| Compound | Symmetry | Method | Result |
|---|---|---|---|
| monoclinic AlAs4Cu | Pc | DFT-HSE06 | net magnetic moment μ 0.0 μB per atom |
| HfRh2Co | P4/mmm | MACE-MPA-0 (machine-learned potential) | min. optical phonon freq. at Γ (imag. as negative) 103.4 cm⁻¹ |
| La3Pd2Pt2Ge4 | Immm | DFT-r2SCAN | mean imaginary dielectric constant ε₂ due to interband transitions at wavelengths of 800 to 2500 nm 29 |
| trigonal Ni3Pt2Sn4 | P3m1 | DFT-r2SCAN | G 56.3 GPa; tensile modulus 149 GPa; Poisson ratio 0.32; D_calc 11 g/cm³; bulk modulus (K) 140 GPa; universal elastic anisotropy index 0.35 |